DFT results

- Hf$_{4}$GaN$_{2}$(10$\bar{1}$0) surface in P6$_{3}$/mmc: DFT (r2SCAN) work function Φ 3.74 eV